Calculated properties

The (100) surface plane of Aurivillius-phase Nb$_{2}$Bi$_{2}$SrO$_{9}$ in Cmc2$_{1}$, No. 36 (terminated by a half-occupied layer of O, with Bi beneath, from the bulk band edges) was studied in r²SCAN, where its VBM depth below vacuum equals 7.86 eV.

The (110) surface plane of Ga$_{2}$MgS$_{4}$ in C2/c, No. 15 (terminated by S (out of GaS), with Ga (out of GaS), S (out of GaS), Ga (out of GaS) and S beneath, from the bulk band edges) was studied in HSE, where its VBM depth below vacuum equals 6.80 eV.

Within r²SCAN, the (10$\bar{1}$) surface plane of TiZrCa$_{2}$N$_{4}$ in P2/m, No. 10 (N-terminated, with CaZr beneath, from the bulk band edges) is found to have a VBM depth below vacuum of 3.04 eV.

Within r²SCAN, the (11$\bar{1}$) surface plane of Zn$_{2}$Ge$_{2}$AsP$_{3}$ in C2, No. 5 (ZnGeP$_{2}$-terminated, with ZnGeAsP beneath, from the bulk band edges) is found to have a VBM depth below vacuum of 5.38 eV.

Within HSE, the (11$\bar{2}$0) surface plane of MoV$_{2}$HfO$_{6}$ in R3, No. 146 (O-terminated, with 2 O beneath, from the bulk band edges) is found to have a VBM depth below vacuum of 5.14 eV.

The (011) surface of Cs3HgBr5 in Pnma (ending in Br over Br and Cs, from the bulk band edges) was studied in HSE, where its VBM depth below vacuum equals 6.98 eV.

Within HSE, the (110) surface plane of AlHg$_{2}$CuS$_{4}$ in I$\bar{4}$, No. 82 (terminated by a half-occupied layer of CuHg, with S beneath, from the bulk band edges) is found to have a VBM depth below vacuum of 6.85 eV.

Within HSE12s, a sheet of GaAlSe3 is found to have a VBM depth below vacuum of 6.92 eV.

Within HSE, the (101) surface of tetragonal SrZrO3 in I4/mcm (ending in half a plane of SrO over O, from the bulk band edges) is found to have a VBM depth below vacuum of 7.26 eV.

Within r2SCAN+rVV10, the (10-12) surface of CaMg2Sb2 in P-3m1 (ending in Sb over Mg, from the bulk band edges) is found to have a VBM depth below vacuum of 4.46 eV.

Within r²SCAN, the (001) surface plane of CuRbCl$_{3}$ in C2/c, No. 15 (Rb-terminated, with Cl beneath, from the bulk band edges) is found to have a VBM depth below vacuum of 6.05 eV.

Within HSE, the (11-1) surface of Cu2ZnSiTeS3 in Cm (ending in half a plane of Zn over S, from the bulk band edges) is found to have a VBM depth below vacuum of 5.62 eV.

The (331) surface of cubic BaF2 in Fm-3m (ending in F over Ba, from the bulk band edges) was studied in HSE, where its VBM depth below vacuum equals 8.38 eV.

The (111) surface of GaMo4Se8 in F-43m (ending in Ga over Se, from the bulk band edges) was studied in HSE, where its VBM depth below vacuum equals 6.15 eV.

Within HSE, the (01-11) surface of Ba5Nb4O15 in P-3m1 (ending in BaO2 over O, from the bulk band edges) is found to have a VBM depth below vacuum of 6.65 eV.

Within HSE, the (100) surface plane of BiNdBa$_{2}$O$_{6}$ in C2/m, No. 12 (O-terminated, with 2 Ba beneath, from the bulk band edges) (remark: 4f levels left out) is found to have a VBM depth below vacuum of 5.18 eV.

Within r²SCAN, the (010) surface plane of wurtzite-stannite MnCu$_{2}$SiSe$_{4}$ (terminated by 2 Se, with 2 Cu beneath, from the bulk band edges) is found to have a VBM depth below vacuum of 5.07 eV.

Within HSE, the (100) surface plane of AlBa$_{2}$SbO$_{6}$ in Fm$\bar{3}$m, No. 225 (terminated by a half-occupied layer of Ba$_{2}$O$_{2}$, with AlSbO$_{4}$ beneath, from the bulk band edges) is found to have a VBM depth below vacuum of 5.24 eV.

Within r²SCAN, the (111) surface plane of SnCa$_{2}$O$_{4}$ in Pbam, No. 55 is found to have a VBM depth below vacuum of 5.03 eV.

Within r²SCAN, the (101) surface of Mg3(BO3)2 in Pnnm is found to have a VBM depth below vacuum of 6.63 eV.

The (011) surface plane of CuLuSrSe$_{3}$ in Cmcm, No. 63 (Cu-terminated, with Se beneath, from the bulk band edges) was studied in r²SCAN, where its VBM depth below vacuum equals 5.34 eV.

The (110) surface of Fr2KYBr6 in Fm-3m (16.5 Å film) was studied in r²SCAN, where its VBM depth below vacuum equals 6.49 eV.

Within rev-vdW-DF2, a two-dimensional structure of ZrHf$_{2}$S$_{3}$Se$_{3}$ in P31m, No. 157 (1 layer) (remark: doubtful) is found to have a VBM depth below vacuum of 6.06 eV.

Within r²SCAN, the (121) surface plane of olivine-type Mg$_{2}$SiS$_{4}$ in Pnma, No. 62 (S-terminated, with 2 S beneath, from the bulk band edges) is found to have a VBM depth below vacuum of 6.84 eV.